First-principles data

We ran r²SCAN+rVV10 with HSE06 band edges on V_Cd in Mg₂Cd₂Te₃Se (#5) (remark: further charges may be stable) and found that its E_ZPL (electron capture, initial charge -1) is 1.06 eV, its dFC (electron capture, initial charge state -1) is 0.42 eV, its average phonon energy ⟨ħω⟩ for electron trapping at a defect of charge -1 is 20 meV, its HR factor S, lower limit (e⁻ capture, charge state -1) is 21.2, its classical energy barrier to non-radiative electron capture by the defect in charge state -1 is 0.25 eV and its luminescence peak if a centre of charge -1 captures an electron radiatively is 0.64 eV.
When Nb6Co16Ge7 (Fm-3m) is calculated with r2SCAN, the bulk modulus B0 is 208 GPa.
When VPd₆Au (#123) is calculated with r2SCAN (remark: metallic, and in good metals electrons carry most of the heat), the B/G is 3.24, the longitudinal elastic wave velocity (vl) is 4.57 km s⁻¹, the shear wave velocity is 2.14 km s⁻¹, the average sound speed v_avg is 2.41 km s⁻¹, the θD is 291 K and the minimum lattice thermal conductivity κ_min is 0.81 W m⁻¹ K⁻¹.
We ran r²SCAN+rVV10 shifted to the HSE06 gap on C₁₈H₁₄O₃ (#2) and found that its calculated offset of the absorption onset above the band gap is 0.07 eV and its ideal solar cell efficiency for a 0.5 μm thick absorber with direct absorption only is 20.7 %.
When PtS₂ (#186) is calculated with GW (G0W0@HSE06), the calculated direct band gap is 2.132 eV.
We ran r2SCAN on In₃Ga₂As₅ (#119) and found that its lowest zone-center optical phonon frequency (negative if imaginary) is 46.59 cm^-1, its average lattice thermal conductivity at 300 K is 16.10 W m⁻¹ K⁻¹, its κph(300 K) perpendicular to the c axis is 18.12 W m⁻¹ K⁻¹ and its mean κ_lat of the monoisotopic crystal at T = 300 K is 16.17 W m⁻¹ K⁻¹.
When Ag₃CuAu₂Sn₂ (#38) (using the Ag₃CuNi₂Sn₂ cell parameters) is calculated with HSE06, the electronic DOS in a window of about ±0.2 eV centered on the Fermi energy is 0.204 states/eV per atom.
When Ti₃MoIr₂ (#65) is calculated with r2SCAN, the principal component of the electric field gradient at the molybdenum site is -10.1 ×10²¹ V/m², the EFG asymmetry (Mo) is 0.00, the unsigned quadrupole coupling constant (QCC) of Mo is 5.35 MHz and the highest Mo NQR frequency is 1.60 MHz.
We ran r2SCAN on Tm3AuO6 (P-1) and found that its thulium 5d occupation number per atom is 1.2, its occupied Tm 5d band center relative to the valence band maximum is -2.72 eV, its gold 5d occupation number per atom is 8.8, its occupied Au 5d band center relative to the valence band maximum is -3.86 eV, its oxygen 2p occupation number per atom is 4.9 and its occupied O 2p band center relative to the valence band maximum is -2.17 eV.
We ran HSE06 on Tl₂ZnPdF₆ (#123) and found that its calculated band-gap energy is 3.59 eV.
When Cd₂Os(CN)₆ (#162) is calculated with r2SCAN, the bulk modulus of elasticity is 64.5 GPa.
When Te₄O₉ (#148) is calculated with r²SCAN+rVV10, the mean Bader atomic volume of tellurium is 14.4 Å^3 and the mean Bader atomic volume of oxygen is 13.8 Å^3.
We ran r2SCAN on LiCuV4O12 (C2) and found that its calculated direct band gap is 1.08 eV.
We ran r2SCAN on La₆FeSn₂S₁₄ (#143) and found that its elastic constant C15 is -0.5 GPa.
We ran r²SCAN+rVV10 shifted to the HSE06 gap on MnSn₂S₃ (#62) and found that its calculated offset of the absorption onset above the band gap is 0.42 eV, its optical absorption edge at 10 μm⁻¹ (direct transitions only) is 2.08 eV, its 589 nm absorption coefficient due to k-conserving transitions is 11 per μm and its ideal solar cell efficiency for a 0.5 μm thick absorber with direct absorption only is 23.6 %.
We ran r²SCAN with HSE06 band edges on Mg vacancy in Mg2InSbN4 (Pmn21) (in equilibrium with the phases into which the crystal would decompose) (remark: further charges may be stable) and found that its defect formation energy of the +4 charge state for EF at the valence band edge is 2.48 eV, its defect formation energy of the +3 charge state for EF at the valence band edge is 2.47 eV, its defect formation energy of the +2 charge state for EF at the valence band edge is 2.78 eV, its defect formation energy of the +1 charge state for EF at the valence band edge is 4.13 eV and its defect formation energy of the 0 charge state for EF at the valence band edge is 5.24 eV.
We ran r²SCAN+rVV10 on BaSrNiIr (#160) and found that its barium 5p occupation number per atom is 6.0, its EF-referenced center of mass of the occupied Ba 5p partial DOS is -13.65 eV, its nickel 3d occupation number per atom is 8.9, its EF-referenced center of mass of the occupied Ni 3d partial DOS is -1.63 eV, its iridium 5d occupation number per atom is 8.5 and its EF-referenced center of mass of the occupied Ir 5d partial DOS is -2.20 eV.
We ran r2SCAN on HfPtCu (#107) (remark: metallic, and in good metals electrons carry most of the heat) and found that its B/G is 2.61, its longitudinal elastic wave velocity (vl) is 4.27 km s⁻¹, its shear wave velocity is 2.15 km s⁻¹, its average sound speed v_avg is 2.41 km s⁻¹, its θD is 284 K and its minimum lattice thermal conductivity κ_min is 0.75 W m⁻¹ K⁻¹.
When MnOF₂ (#14) is calculated with r²SCAN+U, the elastic constant C44 is 40.1 GPa, the elastic constant C55 is 14.6 GPa, the elastic constant C66 is 20.0 GPa, the elastic constant C15 is 7.3 GPa, the elastic constant C25 is 1.4 GPa and the elastic constant C35 is 0.4 GPa.
When Yb(IO3)3·2H2O (P-1) is calculated with r²SCAN+rVV10, the elastic shear modulus is 21.4 GPa, the elastic modulus (E) is 53.1 GPa, the lateral contraction ratio ν is 0.24, the mass per unit volume is 5.30 g/cm^3, the bulk modulus of elasticity is 31.5 GPa and the universal anisotropy index A^U is 1.1.
When the (312) surface of V6AlGe (P4/mmm) is calculated with r2SCAN, the workfunction is 4.13 eV.
We ran HSE06 + SOC on electrons in alpha-RbN₃ and found that its peak τ-scaled power factor σS²/τ at 300 K under the constraint abs(S) ≥ 100 μV K⁻¹ is 5.5 ×10¹⁰ W/(m K² s).
When VCr₅Ge₂ (#115) is calculated with r2SCAN, the interband contribution to ε2 at 0.5 eV is 48, the interband contribution to ε2 at 0.75 eV is 31, the interband contribution to ε2 at 1 eV is 31, the interband contribution to ε2 at 1.25 eV is 48, the interband contribution to ε2 at 1.5 eV is 48 and the interband contribution to ε2 at 2 eV is 40.
When Cu₃Si (#47) is calculated with r2SCAN, the interband contribution to ε2 at 3 eV is 11 and the interband contribution to ε2 at 5 eV is 6.9.